r²SCAN with HSE06 band edges predicts that V_Au in Au1 I4 K1 O12 (No. 5) (atomic chemical potentials pinned by the products of host decomposition) (remark: further charges may be stable) has a formation energy with Fermi level at valence band top (charge +3) of -1.05 eV, a formation energy with Fermi level at valence band top (charge +2) of -0.13 eV, a formation energy with Fermi level at valence band top (charge +1) of 0.72 eV, a formation energy with Fermi level at valence band top (charge 0) of 2.87 eV and a formation energy with Fermi level at valence band top (charge -1) of 4.69 eV. r²SCAN with HSE06 band edges gives In_Zn in Al1 As1 S1 Zn1 (No. 160) (growth conditions most conducive to defect formation) a formation energy with Fermi level at valence band top (charge +1) of -0.44 eV and a formation energy with Fermi level at valence band top (charge -1) of 3.29 eV.